Computed values

Within r2SCAN meta-GGA, Cu6 La1 Sr2 in P6/mmm, No. 191 is found to have a conventional cell volume of 194.2 Å³ and a number of atoms in the cell of 9. V3Pt in Pm-3m was studied in r2SCAN meta-GGA, where its conventional cell volume (4 atoms) equals 55.36 Å³ and its volume per atom equals 13.84 Å³. Ag1 Cu1 Ga2 in I4/mmm, No. 139 was studied in r2SCAN-L, where its conventional cell volume equals 124.7 Å³ and its number of formula units Z equals 2. Within r2SCAN meta-GGA, Bi2 Br2 Ca1 in P-3m1, No. 164 is found to have a conventional cell volume of 191.2 Å³ and a number of atoms in the cell of 5. Within r2SCAN+rVV10, CaAl2Si2-type BaCd₂As₂ is found to have a conventional cell volume (5 atoms) of 136.1 Å³. Within r2SCAN+U+rVV10, Cl2 Cs2 I4 Mo1 in P-1, No. 2 is found to have a conventional cell volume of 340.5 Å³ and a number of formula units Z of 1. Cu4 Pd4 Pt1 in I4/mmm, No. 139 was studied in DFT (PBEsol), where its conventional cell volume equals 239.6 Å³, its number of formula units Z equals 2 and its volume per atom equals 13.31 Å³. Within PBE0, B1 Lu1 O3 in Imma, No. 74 is found to have a conventional cell volume (20 atoms) of 223.0 Å³ and a volume per atom of 11.15 Å³.